Simulation summary

At the DFT (r2SCAN) level, PdCu$_{4}$Ag [#65] shows an average volume of palladium atoms by Bader partitioning of 16.1 Å^3, an average volume of copper atoms by Bader partitioning of 11.7 Å^3 and an average volume of silver atoms by Bader partitioning of 15.2 Å^3.
According to r²SCAN+U, K$_{2}$Cu$_{3}$FeF$_{12}$ [#1] has an average volume of potassium atoms by Bader partitioning of 21.8 Å^3, an average volume of copper atoms by Bader partitioning of 8.3 Å^3, an average volume of iron atoms by Bader partitioning of 7.1 Å^3 and an average volume of fluorine atoms by Bader partitioning of 14.7 Å^3.
At the r²SCAN+rVV10 level, Rb5PdAs2 [P63/mmc] shows an average volume of rubidium atoms by Bader partitioning of 32.1 Å^3, an average volume of palladium atoms by Bader partitioning of 32.6 Å^3 and an average volume of arsenic atoms by Bader partitioning of 50.0 Å^3.
At the DFT (r2SCAN) level, Ca$_{4}$RhPd$_{2}$ [#166] shows an average volume of calcium atoms by Bader partitioning of 15.2 Å^3, an average volume of rhodium atoms by Bader partitioning of 29.4 Å^3 and an average volume of palladium atoms by Bader partitioning of 39.5 Å^3.